Computed values

We ran DFT (r2SCAN) on Sr2CaPt2 (Immm) and found that its ΔHf is -0.79 eV atom⁻¹.
When FePd5Au2 (I4/mmm) is calculated with DFT (r2SCAN), the ΔHf is -0.09 eV atom⁻¹.
We ran MS-B86bl on Sr3Ca3As4Sb2 (P-62m) and found that its ΔHf is -1.06 eV atom⁻¹.
We ran DFT (PBEsol) on CaMgV2O7 (C2) and found that its ΔHf is -2.71 eV atom⁻¹.
When NbP2 (C2/m) is calculated with DFT (r2SCAN), the ΔHf is -0.77 eV atom⁻¹.
We ran DFT (r2SCAN) on Zn5Ga16O2N18 (Cm) and found that its ΔHf is -0.60 eV atom⁻¹.
When potassium dichloroargentate (P-4m2) is calculated with PET-MAD-S 1.6 (machine-learned potential) (remark: doubtful), the ΔHf is -1.40 eV atom⁻¹.
When Zr2NbCu (P4/mmm) is calculated with DFT (r2SCAN), the ΔHf is -0.01 eV atom⁻¹.
We ran DFT (r2SCAN) on alpha-rhodium(III) oxide and found that its ΔHf is -0.89 eV atom⁻¹. Experiment gives Rh2O3 (phase not stated) a formation enthalpy of -383 kJ/mol (298 K).
When NbMoSi2C4 (P3m1) (ordered P3m1 structure with 30% unlike-atom pairs) is calculated with WC (remark: doubtful: it includes the strain energy of another functional's geometry), the ΔHf is 0.16 eV atom⁻¹.
We ran DFT (r2SCAN) on TbIrGe (Pnma) and found that its ΔHf is -1.02 eV atom⁻¹.
We ran HSEsol on CsSc(SeO3)2 (Pnma) and found that its ΔHf is -1.86 eV atom⁻¹.